Simulation summary

r2SCAN+rVV10 with HSE06 band edges predicts that an Al-on-Mg antisite defect in trigonal Al2 Mg2 S5 (P-3m1, #164) (under the most favorable growth conditions for the defect) has a formation energy with the Fermi level at midgap of -0.57 eV.

r2SCAN with HSE06 band edges gives Mg at the Sc position in monoclinic As2 H4 N1 O7 Sc1 (P21/c, #14) (in equilibrium with the host's decomposition products) (remark: further charges may be stable; The perfect crystal gains by a distortion that a defect or a carrier set off in another calculation, so it is probably unstable at 0 K, and these numbers are for the undistorted form) a formation energy with the Fermi level at midgap of 1.16 eV.

r2SCAN+rVV10 with HSE06 band edges predicts that Cu vacancy in YCuTe2 (P3m1) (in the growth that favours it most) has a formation energy with the Fermi level at midgap of -0.36 eV.

r2SCAN with HSE06 band edges gives N on O's site in rutile TiO2 (P42/mnm) (in the growth that favours it most) (remark: further charges may be stable) a formation energy with the Fermi level at midgap of 1.97 eV.

r2SCAN with HSE06 band edges predicts that Ho at the Ca position in rhombohedral B6 Ca1 Hf1 O18 Sr6 (R-3, #148) (under the most favorable growth conditions for the defect) has a formation energy with the Fermi level at midgap of -0.61 eV.

r2SCAN+rVV10 with HSE06 band edges predicts that a Nd vacancy in rhombohedral Nd1 S2 Tl1 (R-3m, #166) (under the most favorable growth conditions for the defect) (remark: further charges may be stable) has a formation energy with the Fermi level at midgap of -0.34 eV.

r2SCAN+rVV10 with HSE06 band edges gives H in an interstitial position in Ga1 Sb1 (under the most favorable growth conditions for the defect) a formation energy with the Fermi level at midgap of 2.00 eV.

r2SCAN+rVV10 with HSE06 band edges predicts that a Cu-on-K antisite defect in orthorhombic Cu2 K1 Nb1 Se4 (Ama2, #40) (under the most favorable growth conditions for the defect) has a formation energy with the Fermi level at midgap of 1.13 eV.